{"compound": "C9H14O4S", "space_group": "#2", "method": "r²SCAN+rVV10", "E_form [eV atom⁻¹]": -0.33}
{"compound": "Cd2SnO4", "space_group": "#55", "system": "with r2SCAN cell and atomic positions", "method": "G0W0 from r²SCAN", "computed band-gap energy [eV]": 2.20}
{"compound": "weberite Cd2Sb2O7", "method": "DFT-r2SCAN", "average atomic basin volume of cadmium from Bader analysis [Å³]": 14.8, "average atomic basin volume of antimony from Bader analysis [Å³]": 8.8, "average atomic basin volume of oxygen from Bader analysis [Å³]": 12.8}
{"compound": "interface of In0.25Al0.75As0.1875P0.8125 with AlAs0.75P0.0625Sb0.1875 on a (001) GaAs substrate", "method": "HSE06 + spin-orbit coupling", "electron barrier from the first layer into the second layer [eV]": 0.028, "hole barrier from the first layer into the second layer [eV]": -0.553, "computed energy gap of the first layer [eV]": 2.043, "computed energy gap of the second layer [eV]": 1.518}
{"compound": "PdGaAl", "space_group": "#216", "method": "DFT-r2SCAN", "K_0 [GPa]": 119}
{"compound": "Na3TiCl7", "space_group": "#8", "method": "r²SCAN+rVV10", "energy above the hull (EAH) [meV/atom]": 72, "E_coh [eV atom⁻¹]": 3.56, "density ρ [g/cm³]": 2.32}
{"compound": "Sr0.5Ca0.5Zr0.5Ti0.5O3/CaZrO3 on Sr0.5Ca0.5Zr0.5Ti0.5O3(001)", "method": "a dielectric-dependent hybrid + spin-orbit coupling", "remark": "this method failed a lab check: barrier for electrons", "electron barrier from the first layer into the second layer [eV]": 1.256}
{"compound": "Cs2KFeF6", "space_group": "#225", "system": "(110) face, terminated by 2 F, with Cs2KFeF2 beneath, from the bulk band edges", "method": "r²SCAN+U", "E_vac − E_CBM [eV]": 3.26}
{"compound": "ordered Ca3Al2Sb3.75As0.25", "space_group": "#6", "system": "(001) face", "method": "DFT-r2SCAN", "remark": "may be polar", "γ_surf [J/m2]": 0.61}
{"compound": "YPtBr", "space_group": "#164", "method": "DFT-r2SCAN", "magnetic moment [Bohr magnetons per atom]": 0.00}
{"compound": "Ba3OS2", "space_group": "P-3m1", "system": "+1.6% uniaxial strain along [1-100]", "method": "MACE-MPA-0 (machine-learned potential)", "lowest ω_opt(Γ) (< 0 if imaginary) [cm-1]": -31.78}
{"compound": "Ag2BiScSe4", "space_group": "P2/m", "method": "HSE06 + spin-orbit coupling", "Seebeck coefficient S of the undoped material in its most conductive direction at 600 K [μV/K]": 374, "Seebeck coefficient S of the undoped material in its most conductive direction at 900 K [μV/K]": 249, "Seebeck coefficient S of the undoped material at 600 K along the axis of second-highest conductivity [μV/K]": -447, "Seebeck coefficient S of the undoped material at 900 K along the axis of second-highest conductivity [μV/K]": -216, "Seebeck coeff. (intrinsic, 3rd most conductive direction, 600 K) [μV/K]": -127, "Seebeck coeff. (intrinsic, 3rd most conductive direction, 900 K) [μV/K]": -13}